Simulation summary

TM predicts that a neutral Pd-on-La antisite in La2RuPd [Fm-3m] (32-atom cell, from the pure elements) (remark: doubtful: it includes the strain energy of another functional's geometry) has a defect formation enthalpy ΔHf of 1.91 eV.
r²SCAN gives VMn2Al3 [P4mm] (remark: metallic, and in good metals electrons carry most of the heat) a ratio of bulk modulus to shear modulus of 1.37, a vl of 6.33 km/s, a sound velocity vT (shear mode) of 3.85 km/s, a mean sound velocity vm of 4.26 km/s, a θD of 524 K and a minimum phonon thermal conductivity of 1.3 W/(m K).
r²SCAN gives Sr2Bi2O5 [P21/m] (at 600 K) a lattice component of thermal conductivity (κl) of 1.7 W/(m K), a lattice thermal conductivity κ_pure of isotopically pure material of 1.7 W/(m K), a lattice thermal conductivity κL for 100 nm grains of 1.3 W/(m K), a phonon thermal diffusivity Dph of 0.80 mm²/s, a heat capacity at constant volume (Cv) of 2.09 MJ/(m³ K) and an anharmonic phonon line width in % of frequency (heat-capacity-weighted average) of 6.7.
CHGNet 0.3.0 (machine-learned potential) gives LiCuVF6 [P312] an incompressibility of 76 GPa.
r²SCAN predicts that YRhIrSi2 [I-4m2] has a n(Si 3p) per atom summed over filled states of 2.8 and a centroid of the occupied Si 3p PDOS (EF = 0) of -4.37 eV.
r2SCAN+rVV10 shifted to the HSE06 gap predicts that Na2BeSnCl6 [R3] has a long-wavelength refractive index of 1.76, an ε∞ of 3.11, a 589 nm refractive index of 1.80, a long-wavelength refractive-index anisotropy of 0.054, a birefringence at 589 nm of 0.059 and an Abbe value of 26.
HSE06 gives RuNi2Al3 [P4/mmm] a frequency of the lowest Γ-point optical mode (negative values denote imaginary frequencies) of 130.4 cm⁻¹.
r2SCAN+U predicts that MnInGaO4 [Imma] (at a temperature of 300 K) has a frequency at 50% cumulative lattice thermal conductivity for 100 nm grains of 91 cm⁻¹ and a frequency at 90% cumulative lattice thermal conductivity for 100 nm grains of 234 cm⁻¹.